DFT results

Compound  Symmetry  Method  Theoretical band gap [eV]
CaMgSb2  Pnma  HSE06  0.00